With hybrid DFT (HSE06), we obtain for Te$_\text{Zn}$ in wurtzite zinc telluride a transition level above valence band (+2/+1) of 0.11 eV, a transition level below conduction band (+2/+1) of 2.24 eV, a transition level above valence band (+1/0) of 0.41 eV, a transition level below conduction band (+1/0) of 1.93 eV, a transition level above valence band (0/-1) of 1.54 eV and a transition level below conduction band (0/-1) of 0.81 eV.
Calculations on orthorhombic AlAu$_{3}$Sr$_{2}$ (space group Pmm2) with DFT (r2SCAN) yield a width of hyperbolic range of 0.43 eV and a mean interband ε2 from 800 to 2500 nm of 32.
Calculations on tetragonal Cd$_{2}$InLaSi (space group I4mm) with hybrid DFT (HSE06) (remark: doubtful: it includes the strain energy of another functional's geometry) yield an energy of formation of -0.3 eV/atom.
With hybrid DFT (HSE06), we obtain for monoclinic ordered ZnSiP$_{1.5}$Sb$_{0.5}$ (space group C2) (constrained to the Zn$_{2}$Si$_{2}$P$_{3}$As lattice) a mean distance to the nearest neighbour of 2.283 Å and a mean distance from the Sb site to its 4 nearest neighbours of 2.511 Å.